Compound & Symmetry & Functional & ΔE$_{hull}$ [meV atom⁻¹] & Cohesive energy (E$_{coh}$) [eV atom⁻¹] & Crystallographic density D$_x$ [g/cm^3] & ΔH$_f$ (incl. SOC) [eV atom⁻¹] \\
\hline
needle-like SrHfSe$_3$ & Pnma & r2SCAN+rVV10 & 2 & 5.23 & 6.56 & -1.878 \\